| Crystal | Space group | System | Method | Result |
|---|---|---|---|---|
| Ce3TiO7 | Cmcm | - | DFT-HSE06 | magnitude of the largest Ce magnetic moment within atomic spheres 0.93 Bohr magnetons |
| monoclinic Pd6Ag3Sn | C2/m | temperature: 300 | DFT-r2SCAN | 4ph scattering rate Γ_4ph normalised by the total rate for heat-carrying modes at room temperature (BTE with r2SCAN force constants) 10.8 %; thermal-conductivity-weighted median phonon mean free path at room temperature from r2SCAN BTE calculations 5.5 nm |